First-principles data

Q: What does r2SCAN and r2SCAN+rVV10 give for monoclinic GeO2N in Pm, no. 6 (remark: signs depend on the cell's orientation)?
A: The bare electronic contribution to r11 is 0.81 pm/V, the bare electronic contribution to r31 is -0.10 pm/V, the bare electronic contribution to r33 is -0.05 pm/V, the bare electronic contribution to r62 is -0.20 pm/V, the bare electronic contribution to r13 is 0.03 pm/V and the bare electronic contribution to r21 is -0.19 pm/V.